{"compound": "monoclinic HfO2", "space_group": "P21/c", "system": "pair made of an O vacancy defect and Hf-site Sr", "method": "HSE06 hybrid DFT", "remark": "at or just beyond a band edge in HSE06", "transition level above valence band (-2/-3) [eV]": 5.70, "transition level below conduction band (-2/-3) [eV]": -0.01}
{"compound": "monoclinic SrV(AsO4)2", "space_group": "C2/m", "method": "r²SCAN+U", "remark": "has imaginary modes; without LO-TO splitting", "top optical phonon [cm-1]": 926}
{"compound": "tetragonal HgSe", "space_group": "P42/mnm", "system": "Hg-site Ag, 1 in 16", "method": "r2SCAN meta-GGA", "substitution energy [eV]": 0.84}
{"compound": "cubic ordered In0.25Al0.75P", "space_group": "P-43m", "system": "Al-site Cu", "method": "r²SCAN, against HSE06's band edges", "defect's donor level, below the conduction-band bottom [eV]": 2.31, "defect's deepest level, from the nearer band edge [eV]": 0.94}